Lu₅Si₃C (P6₃/mcm, #193) was studied in r2SCAN meta-GGA, where its resistivity times mean free path along worst axis equals 46.4 ×10⁻¹⁶ Ω m².
Nb2AuC (R-3m) (+1% biaxial strain in the (10-10) plane) was studied in MACE-MPA-0 (machine-learned potential), where its lowest optical phonon at the zone centre (negative if imaginary) equals 64.75 cm⁻¹.
ilmenite-type TlSbO₃ was studied in r2SCAN+rVV10, where its bulk modulus equals 44 GPa.
Within HSE06 hybrid DFT, cubic Hf₃N₄ is found to have an energy of formation of -1.65 eV/atom.
ZnBeS2 (Pmn21) was studied in r2SCAN meta-GGA, where its elastic constant (C11) equals 154 GPa, its elastic constant (C12) equals 32.3 GPa, its elastic constant (C13) equals 62.2 GPa, its elastic constant (C22) equals 171 GPa, its elastic constant (C23) equals 67.1 GPa and its elastic constant (C33) equals 131 GPa.
Within r2SCAN meta-GGA, YMgAl (Imma, #74) is found to have a wavelength (dip in reflectance) of 430 nm and a reflectance (dip in reflectance) of 50 %.
Within r2SCAN with spin–orbit coupling, PbSn3Cl8 (Pm-3m) is found to have a r2SCAN gap with the coupling of 2.69 eV.
Within r2SCAN meta-GGA, Sc2C (P-31m) is found to have a mean spins within spheres (Sc) of 0.03 μB.